Calculated properties

| Compound | Symmetry | Method | Remark | Result |
|---|---|---|---|---|
| TiW6Re3 | P4/nmm | DFT (r2SCAN) | - | total spin moment 0.00 μB per formula unit |
| Ba8Cu4(AsO4)7(PO4) | Pm | r2SCAN+U | - | magnetic moment per formula unit 0.00 μB |
| Cs6MgGe6Si2 | Fmm2 | hybrid DFT (HSE06) | - | total magnetic moment per formula unit 0.00 μB |
| Zn2FeV3O11 | P-1 | r2SCAN+U | - | magnetic moment 0.00 μB/formula unit |
| CsNbSBr4 | C2 | DFT (r2SCAN) | - | total magnetic moment 0.00 μB/formula unit |
| SmNiZn2 | Cmcm | DFT (r2SCAN) | 4f moments left out | total magnetic moment per formula unit 0.00 μB |
| Ca3Ru2O7 (bilayer calcium ruthenate) | Cmc21 | DFT (r2SCAN) | the magnetic order is undecided | net magnetic moment 4.00 μB per formula unit |
| ZrCrSb | Pnma | PBEsol+U | - | total magnetic moment 0.00 μB per formula unit |
| ZrNbCo4 | F-43m | DFT (PBEsol) | doubtful | total spin moment 0.39 μB per formula unit |
| Y2FeIrGa4 | Amm2 | DFT (r2SCAN) | - | total spin moment 0.00 μB per formula unit |
| Rb3Ba2BiI4 | R-3m | DFT (r2SCAN) | - | magnetic moment 0.00 μB per formula unit |
| Ba3Tm2Lu2O9 | R3 | DFT (r2SCAN) | 4f moments left out | total magnetic moment per formula unit 0.00 μB |
| Li3Fe3PdO8 | R-3m | DFT (PBEsol) | another spin order may be lower | magnetic moment 14.61 μB/formula unit |
| inverse Heusler Fe2CoGa | - | DFT (r2SCAN) | - | net magnetic moment 6.42 μB/formula unit |
| Nb2RuB2 | P4/mnc | DFT (r2SCAN) | - | net magnetic moment per f.u. 0.00 Bohr magnetons |
| K2V2B2O7 | P-31c | DFT (r2SCAN) | - | total magnetic moment 0.00 μB per formula unit |